Calculated properties

- Ti3W (space group Fm-3m): DFT-r2SCAN formation energy per atom 0.1 eV per atom
- SrMgSn3 (space group I-4m2, #119): DFT-r2SCAN total DOS at the Fermi energy calculated with SOC 0.44 per eV per atom